First-principles data

When monoclinic copper gold antimonide (CuAuSb₄) (P2₁/c) is calculated with DFT (r2SCAN), the minimum Cu–Sb interatomic distance is 2.65 Å and the minimum Au–Sb interatomic distance is 2.77 Å.

We ran DFT (r2SCAN) on monoclinic Ca-Mg-Cd compound CaMgCd₄ (C2/m) and found that its minimum Cd–Cd interatomic distance is 2.82 Å, its minimum Mg–Cd interatomic distance is 3.24 Å and its minimum Ca–Cd interatomic distance is 3.37 Å.

When trigonal strontium calcium gold germanide (SrCaAu₂Ge₂) (P3̄m1) is calculated with DFT (r2SCAN), the minimum Au–Ge interatomic distance is 2.55 Å, the minimum Ca–Au interatomic distance is 3.21 Å and the minimum Sr–Ge interatomic distance is 3.38 Å.

We ran DFT (r2SCAN) on tetragonal La-Ag-Sn compound La₂AgSn₈ (P4/mmm) and found that its minimum Ag–Sn interatomic distance is 2.94 Å and its minimum La–Sn interatomic distance is 3.33 Å.

When trigonal rhodium silver boride (Rh₂AgB) (P3̄m1) is calculated with DFT (r2SCAN), the minimum Rh–B interatomic distance is 2.09 Å and the minimum Rh–Ag interatomic distance is 2.84 Å.

We ran r2SCAN+U on orthorhombic strontium manganese trioxide (C222₁) and found that its minimum Mn–O interatomic distance is 1.87 Å and its minimum Sr–O interatomic distance is 2.58 Å.

We ran DFT (r2SCAN) on tetragonal calcium lanthanum rhodium arsenide (CaLa₂Rh₄As₃) (P4̄m2) and found that its minimum Rh–As interatomic distance is 2.40 Å, its minimum Ca–Rh interatomic distance is 2.85 Å and its minimum La–Rh interatomic distance is 3.11 Å.

We ran DFT (r2SCAN) on orthorhombic Ni-Rh compound Ni₃Rh₂ (Immm) and found that its minimum Ni–Rh interatomic distance is 2.53 Å and its minimum Ni–Ni interatomic distance is 2.56 Å.